DFT results

Task: estimate the rigid-ion Morse (force field) result for lithium niobate-type ZnGeO3.
Answer: volume of the unit cell (hexagonal axes) 283.4 Å³ and number of atoms in the cell 30

Q: What does r2SCAN+rVV10 give for Na2Li7Mg3Au6In3Sn3 (P3m1)?
A: The volume of the unit cell is 437.0 Å³, the number of atoms in the cell is 24 and the volume per atom is 18.21 Å³.